Pb<sub>3</sub>SeSI<sub>2</sub> in Cm by DFT-PBEsol -> unit-cell volume (Z = 2) 483.4 Å³
Hf2ZrPdNiCuAl3 in Pm by DFT (r2SCAN) -> unit cell volume (9 atoms) 147.6 Å³
3R-molybdenum(IV) selenide by PBE+D3(BJ) -> conventional cell volume (hexagonal axes) 177.3 Å³, number of atoms in the cell 9
Ti<sub>4</sub>CrMoNi<sub>2</sub> in P4/mmm by PET-OMat-S (machine-learned potential) -> volume of the conventional unit cell (Z = 1) 114.2 Å³, volume per atom 14.28 Å³
NaMgCuF<sub>6</sub> in P312 by hybrid DFT (HSE06) -> unit cell volume (9 atoms) 113.1 Å³, volume per atom 12.57 Å³
Pd<sub>2</sub>Ni<sub>4</sub>ZnCd<sub>5</sub> in I4/mmm by r²SCAN+rVV10 -> unit cell volume 352.6 Å³, number of formula units Z 2, volume per atom 14.69 Å³
Cu2InS3 in Cm by DFT-PBEsol -> unit cell volume 232.0 Å³, number of formula units Z 2
V6Ga2C in I4/mmm by PET-OMat-S (machine-learned potential) -> unit-cell volume 233.4 Å³, number of atoms in the cell 18, volume per atom 12.97 Å³